Computed values

At the v2-sregTM level, VSn2TaSe8 (P2/m) (remark: another spin order may be lower) shows a total magnetic moment of 1.18 μB per formula unit. At the r²SCAN level, CrFeAl (I4mm) shows a total magnetic moment of 0.00 μB per formula unit. At the HSE06 level, BaB2O3F2 (P31m) shows a total magnetic moment of 0.00 μB per formula unit. At the r2SCAN+rVV10 level, InAlNbTe5 (P-1) (remark: the magnetic order is undecided) shows a total magnetic moment of 0.92 μB per formula unit. According to r²SCAN, TlMnO<sub>2</sub> (P-1, triclinic) has a total magnetic moment of 0.00 μB per formula unit. At the PBE level, TiTaO<sub>4</sub> (I-4m2, tetragonal) shows a total magnetic moment of 0.79 μB per formula unit. At the SCAN level, PbFe<sub>2</sub>OS<sub>2</sub> (Pmmn, orthorhombic) (remark: another spin order may be lower) shows a total magnetic moment of 7.87 μB per formula unit. According to r2SCAN+rVV10, NbSCl (P2<sub>1</sub>/m, monoclinic) has a total magnetic moment of 0.00 μB per formula unit.